ordered BeTe$_{0.25}$Se$_{0.75}$ (I$\bar{4}$2m) by DD-RSH-CAM with spin-orbit coupling => theoretical E$_{gap}$ 3.20 eV
C$_{2}$Ca (I4/mmm) by HSE06@PBE => theoretical E$_{gap}$ 2.44 eV
Ca4S3O (Pm-3m) by PBE0@PBE => theoretical E$_{gap}$ 4.47 eV
RbMnBi (P4/nmm) by r2SCAN+rVV10 => theoretical E$_{gap}$ 0.81 eV
K2ZnBr4 (P21) by r2SCAN+rVV10 => theoretical E$_{gap}$ 4.34 eV
3C-SiC (F-43m) by vdW-DF-cx => theoretical E$_{gap}$ 1.32 eV [measured: band gap 2.2 eV (3C, bulk)]
K2AlF5 (P4/mmm) by HSE => theoretical E$_{gap}$ 8.50 eV
Lu$_{2}$MgO$_{6}$Ti (P2$_{1}$/c) by DD-r2SCANH with spin-orbit coupling => theoretical E$_{gap}$ 5.85 eV
PdSbS (P213), on the lattice of NiSbS by HSEsol => theoretical E$_{gap}$ 0.00 eV
Br$_{4}$CuMn (P$\bar{1}$) by r2SCAN+U+rVV10 => theoretical E$_{gap}$ 0.09 eV
NbRh2Al (P4/mmm) by GGA-PBEsol => theoretical E$_{gap}$ 0.00 eV
ordered TlI$_{1.5}$Br$_{0.5}$ (P4/nmm) by r2SCAN+rVV10 => theoretical E$_{gap}$ 1.61 eV